## Mn₂NiPtN in #123
r²SCAN results
ε1 at 633 nm: 3.1
ε2 at 633 nm: 21

## Mg in R-3m
r²SCAN results
ε1 at 633 nm: -32
ε2 at 633 nm: 7.5